First-principles data

Tl2HfCl2Br4 (C2/m, monoclinic) by DFT (PBEsol) → average ε_∞ 4.524, directionally averaged long-wavelength refractive index 2.127